When Nb5Te in Cmmm is calculated with derived from r2SCAN and from the RPA on the volume (on r2SCAN's orbitals), the relative shrinkage in the random-phase approximation (RPA) is 0.9 %.